DFT results

HSE06+D3 gives Hg3Te2I2 (space group I2_13, cubic) a cell volume V of 962.9 Å³ and a number of formula units Z of 4. DFT-r2SCAN predicts that Ba2RuO5 (space group I4mm, tetragonal) has a conventional cell volume (16 atoms) of 278.9 Å³. r2SCAN+rVV10 gives NaBiTi2O6 (space group Amm2) a unit cell volume of 467.2 Å³ and a number of atoms in the cell of 40. DFT-HSE06 gives LuNbAl4 (space group F-43m, cubic) a cell volume of 416.0 Å³ and a number of atoms in the cell of 24.